compound	space group	theory	result
wolframite InO4Ta	P2/c	PBEsol	conventional cell volume 145.3 Å³; number of formula units Z 2
Bi2Sn3S8	C2/m	r²SCAN+rVV10	unit-cell volume 682.0 Å³; number of atoms in the cell 26
CoFe2Ni5	Cmmm	HSE06	cell volume (Z = 2) 182.7 Å³
Dy3GaO6	Cmc21	HSE06	unit cell volume (Z = 4) 528.0 Å³; volume per atom 13.20 Å³
Na2V3S6Te	P-62m	PBEsol	unit cell volume (Z = 1) 218.5 Å³; volume per atom 18.21 Å³
As2Ga4PSb	Amm2	PBE	unit cell volume 392.7 Å³; number of formula units Z 2
Ba3HfTi2O9	P4/mmm	r2SCAN	unit cell volume (Z = 1) 200.4 Å³
AsB3N4	P-43m	GFN1-xTB (tight binding)	volume of the conventional unit cell (Z = 1) 65.54 Å³
Cl4Mg5Na4Se5	I4/mmm	r2SCAN	unit cell volume (36 atoms) 757.4 Å³
AgAu2Gd2	Immm	r2SCAN	unit-cell volume (Z = 2) 232.5 Å³; volume per atom 23.25 Å³
O2Zr	Pca21	PBE	volume of the conventional unit cell 140.5 Å³; number of formula units Z 4
CNb4P3	P3m1	PET-MAD-S 1.6 (machine-learned potential)	cell volume V 238.1 Å³; number of formula units Z 2
AgCuCl6	R-3	r2SCAN	unit-cell volume (hexagonal axes) 536.0 Å³; number of atoms in the cell 24
beta-Ta2H	C222	r²SCAN+rVV10	conventional cell volume 76.74 Å³; number of formula units Z 2; volume per atom 12.79 Å³
AlO4Ta	C2/m	PET-OMAD-S+D3(BJ) (machine-learned potential)	unit cell volume 279.6 Å³; number of atoms in the cell 24
AgInSSe	I212121	r²SCAN+rVV10	unit-cell volume 411.8 Å³; number of atoms in the cell 16; volume per atom 25.74 Å³